First-principles data

[r2SCAN] RbPuO3(SeO3) [P1]: NV (300 K) = 2.8e+20 cm^-3, valence-band separation Ev1 − Ev2 within the VBM spin channel = 0.41 eV, energy offset to the valence-band maximum of the other spin channel = 0.10 eV
[HSE06] rhombohedral ZnGa4As4S [R3m], vanadium on the Zn site: trap level Et − Ev (+/0) = 0.26 eV, trap depth Ec − Et (+/0) = 1.16 eV
[r2SCAN] ScInSn [P21/c], 119Sn Mössbauer spectrum: Sn Mössbauer shift δ (w.r.t. CaSnO3 or SnO2) = 2.09 mm/s, tin quadrupole splitting Δ = 1.57 mm/s, Vzz(Sn) = -16.6 ×10²¹ V/m², η of the EFG at Sn = 0.95
[r2SCAN] cubic CoNi3Si8 [Pm-3m]: average linear TEC at T = 1000 K = 10.9 ppm/K, average linear TEC at T = 1300 K = 11.0 ppm/K
[r2SCAN+rVV10] rhombohedral K3Pu3GeS8 [R-3m]: local magnetic moment on Pu = 4.37 Bohr magnetons, local magnetic moment on Ge = -0.10 Bohr magnetons
[Boltzmann equation in r2SCAN] tetragonal BeCdSi2As4 [I-4]: off-diagonal fraction κOD/κL at 300 K (BTE, r2SCAN) = 0.34 %, κL anisotropy (max/min) at 300 K from the r²SCAN phonon BTE = 1.23, worst-direction phonon thermal conductivity kph at 300 K (Boltzmann transport, r2SCAN) = 14.47 W/(m K), mean ratio of phonon line width to phonon frequency at 300 K (DFT-BTE, r2SCAN) = 0.51 %, mean phonon thermal conductivity at 300 K calculated with the r2SCAN functional = 16.7 W/(m K)
[r2SCAN+U+rVV10] CsFe12Si16O48 [C2]: theoretical electronic band gap = 0.7 eV
[r2SCAN+U] orthorhombic barium monoferrite (BaFe2O4) [Cmc21], T/K = 600: median phonon mean free path for heat conduction = 18 nm, median speed of heat-carrying phonons = 2.5 km s⁻¹, τ_median of heat-conducting phonons = 6.2 ps
[r2SCAN+rVV10 shifted to the HSE06 gap] tetragonal AgGaSnTe4 [I-4]: theoretical absorption edge offset above Eg = 0.30 eV, lowest photon energy with direct absorption coefficient α_dir ≥ 10 μm⁻¹ = 1.96 eV, direct optical absorption coefficient α at λ = 589 nm = 30 per μm, limiting efficiency of a 0.5-micrometre-thick solar cell based on the direct absorption spectrum = 23.5 %
[r2SCAN] rhombohedral Be2Ga3BO8 [R3]: magnetization M = 0.0 μB/atom
[r2SCAN] monoclinic calcium pyrotantalate (Ca2Ta2O7) [P21]: theoretical smallest direct gap = 3.95 eV, theoretical band gap in the presence of spin-orbit coupling = 3.88 eV
[r2SCAN] tetragonal Sr2AuIn7 [P4mm]: average QTAIM atomic volume of Sr = 21.9 Å³, average QTAIM atomic volume of Au = 31.0 Å³, average QTAIM atomic volume of In = 28.8 Å³
[PBEsol+DMFT] cubic FePt6Cu [Fm-3m], neutral missing Fe atom, 32-atom host supercell (remark: not the ground state): largest lasting magnetic moment of any d shell in the paramagnetic regime = 2.861 Bohr magnetons, max. instantaneous d moment = 3.010 Bohr magnetons
[r2SCAN+rVV10] orthorhombic silicon monotelluride (SiTe) [Cmc21], +1.5% [001] uniaxial strain: harmonic average of the effective mass of holes over crystal directions = 0.390 m0, strain energy per atom = 1.933 meV per atom, uniaxial stress (+ tensile, − compressive) = 1.430 GPa
[r2SCAN] orthorhombic SrCuZn3 [Cmcm]: Sr 4d partial density of states at the Fermi level per eV per Sr atom = 0.94, Cu 3d partial density of states at the Fermi level per eV per Cu atom = 0.074, Zn 3d partial density of states at the Fermi level per eV per Zn atom = 0.007
[r2SCAN] cubic Ti3Al2O [P4132]: real permittivity ε′ at 633 nm = 3.0, ε″(633 nm) = 21
[r2SCAN+rVV10 with HSE06 band edges] rhombohedral MgZnSe2 [R3m], missing Mg atom, at the chemical potential limit most favorable to the defect: formation energy (EF = Eg/2) = 1.55 eV
[r2SCAN with HSE06 band edges] orthorhombic bismuth tungsten oxide [Pca21], Pb on the Bi site, 4a (0.02, 0.08, 0), allowed μi giving the lowest defect ΔHf: formation energy (charge 0, Fermi level at VBM) = 1.25 eV, formation energy (charge -1, Fermi level at VBM) = 2.25 eV
[HSE06 + SOC] monoclinic CuSnSbSe3 [P21/m]: thermoelectric power of the undoped crystal at 300 K = -90 μV/K, thermoelectric power of the undoped crystal at 600 K = -17 μV/K, thermoelectric power of the undoped crystal at 900 K = -4 μV/K
[vdW-DF-cx] cubic Ba2CdSeO6 [Fm-3m]: polycrystalline longitudinal sound velocity = 5.578 km s⁻¹, S-wave velocity of the polycrystalline material = 3.236 km s⁻¹, Debye temperature derived from elastic moduli = 443.6 K
[r2SCAN with HSE06 band edges] NbIr3/InGaAs2(001) contact (remark: this method failed its lab check): n-type SBH = 0.01 eV, p-type SBH = 0.51 eV
[r2SCAN] orthorhombic LaRhGa3 [Cmcm]: lightness (L*) = 75, CIE 1976 a* coordinate = 4, b* coordinate in CIELAB colour space = 2, metric chroma C*ab = 4
[r2SCAN] Y2Ir3Cu [R-3m]: elastic shear modulus = 69.3 GPa, modulus of elasticity = 185 GPa, Poisson coefficient = 0.33, D_calc = 13 g cm⁻³, bulk modulus (K) = 182 GPa, A^U = 0.29
[r2SCAN+rVV10] Cs2CaBr4 [I4/mmm]: formation energy relative to the convex hull = 8 meV per atom, E_coh = 3.58 eV atom⁻¹, D_calc = 3.68 g cm⁻³